First-principles data

Crystal; Symmetry; Functional; Remark; Result
cubic MnNiSn; F-43m, No. 216; DFT-r2SCAN; -; unit-cell volume (12 atoms) 205.1 Å³
monoclinic Gd6S11; C2, No. 5; DFT-PBE; -; "conventional cell volume (34 atoms) 741.9 Å³; volume per atom 21.82 Å³"
InGaPSb; Pm; PBEsol0+SOC; -; "conventional cell volume 210.1 Å³; number of formula units Z 2"
orthorhombic Co3OF4; Cmcm, No. 63; r²SCAN+U; -; unit-cell volume (32 atoms) 402.2 Å³
YScGa2N4; I-4m2; PET-MAD-S 1.6 (machine-learned potential); -; "conventional cell volume 183.5 Å³; number of formula units Z 2; volume per atom 11.47 Å³"
rhombohedral MgLaPd2; R-3m, No. 166; DFT (LDA); -; "cell volume V (hexagonal axes) 244.6 Å³; number of atoms in the cell 12"
hexagonal In2SeS; P-6m2, No. 187; PET-OMat-S+D3(BJ) (machine-learned potential); -; "unit cell volume 222.9 Å³; number of atoms in the cell 8"
tetragonal LiYO2; -; rev-vdW-DF2; -; cell volume (16 atoms) 204.0 Å³
tetragonal Au2In; I4/mmm, No. 139; AM05; -; "unit-cell volume (Z = 2) 112.2 Å³; volume per atom 18.69 Å³"
hexagonal Mg2Sn3O8; P6_3mc, No. 186; DFT-HSE06; -; unit cell volume (Z = 2) 314.6 Å³
cubic Cs2RbIrO6; Fm-3m, No. 225; DFT-r2SCAN; -; volume of the conventional unit cell (40 atoms) 776.3 Å³
trigonal In6N4PAs; P3m1, No. 156; N12; -; "volume of the unit cell 223.1 Å³; number of atoms in the cell 12; volume per atom 18.59 Å³"
monoclinic W2Se3Te; Pm, No. 6; rev-vdW-DF2; -; "volume of the unit cell 136.5 Å³; number of formula units Z 1"
orthorhombic Zr2C3; Cmcm, No. 63; r²SCAN+rVV10; -; "cell volume 234.4 Å³; number of atoms in the cell 20; volume per atom 11.72 Å³"
Zn3Al12Ge; P4/mmm; DFT-r2SCAN; -; "volume of the conventional unit cell 253.4 Å³; number of atoms in the cell 16; volume per atom 15.84 Å³"
monoclinic Au12In5Si2; C2/m, No. 12; DFT-r2SCAN; -; "cell volume (Z = 2) 740.6 Å³; volume per atom 19.49 Å³"
tetragonal Pd4CoNi4; I4/mmm, No. 139; EAM (force field); -; "cell volume V 232.3 Å³; number of atoms in the cell 18"
cubic MnS; Fm-3m, No. 225; DFT (LDA); not the ground state; "volume of the conventional unit cell (8 atoms) 116.5 Å³; volume per atom 14.57 Å³"
CuAl4; R-3m; DFT-r2SCAN; -; "unit cell volume (hexagonal axes, 15 atoms) 223.7 Å³; volume per atom 14.92 Å³"
trigonal YAl6SiP8; P3m1, No. 156; DFT-r2SCAN; -; "volume of the unit cell (Z = 1) 330.4 Å³; volume per atom 20.65 Å³"
MgO; Pm-3n; PET-OMAD-S (machine-learned potential); -; volume of the conventional unit cell (Z = 6) 175.2 Å³
monoclinic Hf2MoWO10; Pm, No. 6; DFT-PBEsol; -; unit-cell volume (14 atoms) 178.8 Å³
NbCd2Ag; P4/mmm; WC; -; unit cell volume (Z = 1) 73.37 Å³
orthorhombic SnSiO4; C222_1, No. 20; MACE-MPA-0 (machine-learned potential); -; "cell volume V 430.2 Å³; number of atoms in the cell 24"
triclinic Re2SeS3; P-1, No. 2; vdW-DF-cx; -; "conventional cell volume 451.4 Å³; number of atoms in the cell 24; volume per atom 18.81 Å³"
orthorhombic Sc3SbIn2F14; Imm2, No. 44; DFT-PBEsol; -; volume of the conventional unit cell (40 atoms) 599.3 Å³
monoclinic SnSi; Cm, No. 8; GFN1-xTB (tight binding); -; "cell volume 536.6 Å³; number of atoms in the cell 20"
monoclinic BaS2; C2/c, No. 15; AM05; -; unit cell volume (12 atoms) 346.1 Å³
tetragonal BaZnSb2; P4/nmm, No. 129; r²SCAN+rVV10; -; "volume of the conventional unit cell 237.9 Å³; number of formula units Z 2"
Zr2Pd2InBi; I-42d; DFT-PBEsol; -; "conventional cell volume 517.3 Å³; number of atoms in the cell 24"
tetragonal Ta2Si; I4/mcm, No. 140; MACE-MPA-0 (machine-learned potential); -; "conventional cell volume (12 atoms) 194.4 Å³; volume per atom 16.20 Å³"
cubic Sm4MgRh; F-43m, No. 216; DFT-r2SCAN; -; "unit cell volume 2715 Å³; number of formula units Z 16; volume per atom 28.28 Å³"